First-principles data

At the HSE06+D3 level, SiTe2 in P21/c shows a calculated lowest direct bandgap of 1.50 eV, a calculated electronic band gap E_g with SOC included of 0.81 eV, a density ρ of 5.11 g/cm³ and a decomposition energy ΔE_d (compound minus competing phases) of 14 meV atom⁻¹. In the lab, SiTe2 (CdI2 type, P-3m1) shows a density of 4.39 g/cm³ (pycnometry).
At the r2SCAN meta-GGA level, Co3NiSi8 in Pm-3m shows an abs. cross section per particle volume (small sphere in water, 400–700 nm) of 11 μm²/μm³ and an abs. cross section per particle volume (small sphere in water, 700–1350 nm) of 15 μm²/μm³.
At the r²SCAN+U level, V2SiO4 in Pnma (at 300 K) shows a 100 × F_cubic/F_harmonic at classical thermal displacements of 15, a percentage share of four-phonon interactions in the scattering of heat-conducting phonons of 4 and a coherences' conductivity κ_C as a percentage of total lattice thermal conductivity of 2.
At the r²SCAN+rVV10 with HSE06 band edges level, Mg on the Y site in BaCuTe3Y in Cmcm shows an ε(0/−) − E_v of 0.02 eV and an E_c − ε(0/−) of 1.14 eV.
At the r²SCAN+SOC level, AlCo14 in P42/mnm shows a μ₀M_spin of 1.76 T.
At the r²SCAN+rVV10 with HSE06 band edges level, Tl(0001) deposited on rock salt-structured KBr(001) shows a Schottky barrier Φ_n of 2.13 eV.
At the r²SCAN+rVV10 level, IrSe5W in P-1 shows a formation energy of -0.40 eV/atom.
According to r²SCAN+rVV10, SrAg2SiSe4 in I222 (remark: without LO-TO splitting) has a highest optical phonon frequency at Γ of 415 cm^-1.
According to r2SCAN meta-GGA, MnS7Y4 in Cm (remark: has imaginary modes) has a wavenumber of the most imaginary phonon mode of -11 cm^-1, a maximum phonon frequency of 344 cm^-1 and a maximum longitudinal phonon frequency at the Gamma point of 341 cm^-1.
According to r2SCAN meta-GGA, Fe8Co2Si in C2/m has an unscreened plasma frequency of 4.64 eV, a root-mean-square Fermi velocity of 4.53 ×10⁵ m/s, an interconnect figure of merit ρλ of 12.7 ×10⁻¹⁶ Ω m², a smallest principal plasma frequency of 4.55 eV, an ω_p,max of 4.74 eV and a resistivity–mean free path product along the best axis of 11.8 ×10⁻¹⁶ Ω m².
According to G0W0@HSE06 with spin-orbit coupling, Bi2HgSe4 in R-3m (start: HSE06) has a G0W0 class margin of 0.46 eV and an E_inv (G0W0, negative for inverted bands) of 0.46 eV.
According to r2SCAN meta-GGA, Mg2SnZr in P4/mmm has a lightness (L*) of 75, a colour parameter a* of 2, a b* value of 3 and a C* value in CIELAB color space of 4.